1. AuBe5-type ZrNi5 in F-43m, No. 216: PBEsol volume of the unit cell 288.5 Å³, number of atoms in the cell 24
2. CoNiB in Fmmm: r2SCAN conventional cell volume (24 atoms) 206.2 Å³
3. Pb2Zn3S4Se in Imm2, No. 44: PET-OMat-S (machine-learned potential) unit cell volume 522.8 Å³, number of atoms in the cell 20, volume per atom 26.14 Å³
4. HfS2 in P42/nmc, No. 137: PBE unit cell volume 122.7 Å³, number of formula units Z 2